DFT results

NaLiTl2Cl8 in I-4 by r2SCAN+rVV10 => nearest neighbours (Tl–Cl) 2.46 Å, nearest neighbours (Li–Cl) 2.60 Å, nearest neighbours (Na–Cl) 2.72 Å
FIO<sub>2</sub> in #19, electron carriers by r2SCAN + spin-orbit coupling => Seebeck coefficient at 300 K (doping 1e+18 per cm³) -540 μV/K, Seebeck coefficient at 300 K (doping 1e+19 per cm³) -342 μV/K, Seebeck coefficient at 300 K (doping 1e+20 per cm³) -148 μV/K, Seebeck coefficient at 300 K (doping 1e+21 per cm³) -35 μV/K
Ir2ErSi2 in I4/mmm by DFT-r2SCAN => mean Bader charge (Er) 1.73 e, mean Bader charge (Ir) -1.66 e, mean Bader charge (Si) 0.80 e
Ge<sub>0.6875</sub>Si<sub>0.3125</sub>/Si<sub>0.75</sub>Ge<sub>0.15625</sub>Sn<sub>0.09375</sub> heterostructure on Ge(001) by HSE06 + spin-orbit coupling => electron barrier from the first layer into the second -0.284 eV, theoretical first layer's gap 0.753 eV